With r2SCAN with HSE06 band edges, we obtain for Zn$_{8}$TeSe$_{7}$ (F$\bar{4}$3m) a p type limit above valence band of -0.32 eV and a n type limit below conduction band of -0.20 eV.